Task: estimate the r2SCAN+rVV10 shifted to the HSE06 gap result for HgInGaTe4 [#82].
Answer: theoretical onset above band gap 0.07 eV, onset of direct absorption at 10 per μm 2.32 eV, direct absorption at 589 nm 4.9 per μm and efficiency of an ideal solar cell 0.5 μm thick by direct absorption 30.0 %

Task: estimate the r2SCAN+rVV10 shifted to the HSE06 gap result for Ba4PHS2 [#74].
Answer: theoretical onset above band gap 0.12 eV, onset of direct absorption at 10 per μm 2.24 eV, direct absorption at 589 nm 8.6 per μm and efficiency of an ideal solar cell 0.5 μm thick by direct absorption 29.2 %